Simulation summary

* SrPtO3 (space group P63mc): TPSS unit cell volume (Z = 2) 148.3 Å³
* Ca2Y2CAs2 (space group No. 187): PET-OMat-S (machine-learned potential) cell volume V (Z = 1) 182.2 Å³, volume per atom 26.03 Å³
* CeHfN2 (cerium hafnium nitride) (space group No. 123): PBEsol unit-cell volume 53.57 Å³, number of atoms in the cell 4
* ordered Mg0.5Cd0.5Te (space group No. 115): PBE unit cell volume 144.1 Å³, number of atoms in the cell 4
* RbNa2BeF6 (rubidium sodium beryllium fluoride) (space group No. 15): r²SCAN unit cell volume 726.0 Å³, number of atoms in the cell 40, volume per atom 18.15 Å³
* Sr7GeN6 (space group No. 60): r²SCAN unit cell volume 1049 Å³, number of atoms in the cell 56
* MgRh4Ga3 intermetallic (space group No. 65): r²SCAN volume of the unit cell (16 atoms) 219.6 Å³
* Zn5Ge (space group R32): PET-OMat-S (machine-learned potential) (remark: doubtful: it relaxed to a cell whose proportions differ from the given one's by over 8%) volume of the conventional unit cell (hexagonal axes, 18 atoms) 299.4 Å³
* Ag2BiSbO2S2 (space group No. 74): rev-vdW-DF2 volume of the conventional unit cell 555.8 Å³, number of formula units Z 4, volume per atom 17.37 Å³
* C14 LuMg2 (space group No. 194): r²SCAN volume of the unit cell (Z = 4) 296.8 Å³, volume per atom 24.73 Å³
* nickel subsulfide (space group No. 155): r²SCAN+D3 cell volume V (hexagonal axes) 193.9 Å³, number of formula units Z 3
* K4Sr2Sb2O (space group No. 139): r²SCAN+rVV10 unit cell volume (Z = 2) 538.0 Å³, volume per atom 29.89 Å³
* NaIrO3 (sodium iridium oxide) (space group No. 227): PBE unit cell volume 1043 Å³, number of formula units Z 16
* RbTlSe (rubidium thallium selenide) (space group No. 156): r²SCAN+rVV10 conventional cell volume 108.4 Å³, number of atoms in the cell 3
* In3Al3As2N3Sb (space group No. 8): PET-OMAD-S (machine-learned potential) cell volume (24 atoms) 457.7 Å³
* HfSnSe2Te2 (space group No. 6): PBE+D3(BJ) volume of the unit cell 170.9 Å³, number of formula units Z 1, volume per atom 28.48 Å³